According to HSE06 hybrid DFT, Co2GeF8 (space group #2) has a calculated least direct gap of 5.02 eV.
At the r2SCAN+U level, Li2Mn(CO3)2(O2) (space group C2/c) shows a calculated least direct gap of 1.24 eV.
At the r2SCAN+rVV10 level, RuTa2O7 (space group #52) shows a calculated least direct gap of 0.35 eV.
At the HSE06 hybrid DFT level, antifluorite K2O shows a calculated least direct gap of 3.59 eV, a density of 2.40 g/cm³ and an energy above competing phases of -139 meV/atom. As measured, K2O (Fm-3m) has a density of 2.32 g/cm³ (CaF2 type).
According to r2SCAN+rVV10, PbYSbI2 (space group #156) has a calculated least direct gap of 2.00 eV and a calculated band gap with spin-orbit coupling of 1.12 eV.
According to r2SCAN+rVV10, BeGeSb2 (space group I-42d) has a calculated least direct gap of 0.57 eV.
At the HSE06 hybrid DFT level, C12H10CoN2O6 (space group #15) shows a calculated least direct gap of 3.32 eV.
According to HSE06 hybrid DFT, Ta2O3(TeO3)2 (space group P21/c) has a calculated least direct gap of 4.74 eV, a calculated band gap with spin-orbit coupling of 4.61 eV and a calculated least direct gap with spin-orbit coupling of 4.65 eV.
According to r2SCAN+rVV10, Bi2GeSe5 (space group Cmc21) has a calculated least direct gap of 0.42 eV.
At the r2SCAN+U+rVV10 level, CsSrVBr6 (space group P312) shows a calculated least direct gap of 1.55 eV.
At the HSE06 hybrid DFT level, TlCeTe2 (space group #166) shows a calculated least direct gap of 1.36 eV.
At the HSE06 hybrid DFT level, Be2Si2AsP3 (space group #5) shows a calculated least direct gap of 1.79 eV.
At the HSE06 hybrid DFT level, C12H11BrN2O (space group P-1) shows a calculated least direct gap of 3.04 eV and a calculated band gap with spin-orbit coupling of 2.92 eV.
At the HSE06 hybrid DFT level, Ca2Ru2O7 (space group Ima2) shows a calculated least direct gap of 1.74 eV.
At the HSE06 hybrid DFT level, YRhF6 (space group #148) shows a calculated least direct gap of 4.50 eV, a calculated band gap with spin-orbit coupling of 4.36 eV and a calculated least direct gap with spin-orbit coupling of 4.43 eV.
According to HSE06 hybrid DFT, Cs3YSb2 (space group #72) has a calculated least direct gap of 1.42 eV, a calculated band gap with spin-orbit coupling of 1.39 eV and a calculated least direct gap with spin-orbit coupling of 1.39 eV.
According to r2SCAN+rVV10, Mg2HgZnTe4 (space group #121) has a calculated least direct gap of 1.45 eV.
At the HSE06 hybrid DFT level, Ta2TeO8 (space group C2/m) shows a calculated least direct gap of 4.50 eV, a calculated band gap with spin-orbit coupling of 4.43 eV and a calculated least direct gap with spin-orbit coupling of 4.50 eV.
According to HSE06+D3, chalcopyrite BeSiAs2 has a calculated least direct gap of 1.56 eV, a calculated band gap with spin-orbit coupling of 1.45 eV, a density of 4.28 g/cm³ and an energy above competing phases of -117 meV/atom.
At the HSE06 hybrid DFT level, BaSb2F12 (space group #2) shows a calculated least direct gap of 7.38 eV and a calculated band gap with spin-orbit coupling of 7.39 eV.
At the HSE06 hybrid DFT level, NiMnTi2O6 (space group #146) shows a calculated least direct gap of 3.42 eV.
According to HSE06 hybrid DFT, Na2CaP4O12 (space group #125) has a calculated least direct gap of 7.51 eV and a calculated band gap with spin-orbit coupling of 7.51 eV.
According to HSE06 hybrid DFT, Mg4ZnSe5 (space group #36) has a calculated least direct gap of 3.38 eV.
At the HSE06 hybrid DFT level, GdPdSbO6 (space group P312) shows a calculated least direct gap of 3.58 eV and a calculated band gap with spin-orbit coupling of 3.46 eV.